DFT results

Task: estimate the DFT (PBEsol) result for rhombohedral copper aluminum oxide (CuAlO2) (space group R3m, no. 160).
Answer: unit cell volume (hexagonal axes, Z = 3) 132.0 Å³

Task: estimate the DFT (r2SCAN) result for orthorhombic potassium sodium aluminum arsenide (K2NaAlAs2) (space group Ibam, no. 72).
Answer: unit cell volume (24 atoms) 651.1 Å³